DFT results

Within r2SCAN, ClNa3O4W in P21 is found to have a mass density of 3.81 g cm⁻³ and a cohesion energy of 4.89 eV/atom.
GaLuO2 in P63/mmc was studied in r2SCAN, where its mass density equals 7.78 g cm⁻³, its signed distance to the hull of all other phases (positive above) equals 470 meV/atom and its cohesion energy equals 5.60 eV/atom.
Within r2SCAN, AlILa2Ni in P63/mmc (no spin) is found to have a mass density of 5.71 g cm⁻³ and a cohesion energy of 4.37 eV/atom.
Within r2SCAN+U, F12Fe3Rh in R-3c is found to have a mass density of 4.19 g cm⁻³ and a signed distance to the hull of all other phases (positive above) of 12 meV/atom.
O6OsPbTl2 in R-3 was studied in r2SCAN, where its mass density equals 9.72 g cm⁻³, its signed distance to the hull of all other phases (positive above) equals 55 meV/atom and its cohesion energy equals 4.22 eV/atom.
Within r2SCAN+U, CoO7S2 in C2 is found to have a mass density of 3.21 g cm⁻³ and a signed distance to the hull of all other phases (positive above) of -25 meV/atom.
Cu2S3 in P-1 was studied in PBE, where its mass density equals 3.90 g cm⁻³, its signed distance to the hull of all other phases (positive above) equals 33 meV/atom, its cohesion energy equals 3.37 eV/atom and its Fermi-level density of states equals 0.41 per eV per atom.
When KCaF3 (Pnma) is measured, the density is 2.67 g/cm³ (single crystal, laser host, lightly Yb-doped). orthorhombic perovskite potassium calcium trifluoride was studied in PBE, where its mass density equals 2.62 g cm⁻³, its signed distance to the hull of all other phases (positive above) equals -18 meV/atom and its cohesion energy equals 4.71 eV/atom.
Hg2Li3Te4Tl in P-3m1 was studied in r2SCAN, where its mass density equals 6.59 g cm⁻³, its signed distance to the hull of all other phases (positive above) equals 21 meV/atom and its cohesion energy equals 2.33 eV/atom.
CaNiO2 in R-3m was studied in r2SCAN+U, where its mass density equals 4.88 g cm⁻³.
La2HfSe5 in Pnma was studied in r2SCAN+rVV10, where its mass density equals 7.18 g cm⁻³, its signed distance to the hull of all other phases (positive above) equals -24 meV/atom and its cohesion energy equals 5.66 eV/atom.
C6Sc in R-3m was studied in r2SCAN, where its mass density equals 3.02 g cm⁻³, its signed distance to the hull of all other phases (positive above) equals 189 meV/atom, its cohesion energy equals 7.10 eV/atom and its Fermi-level density of states equals 0.22 per eV per atom.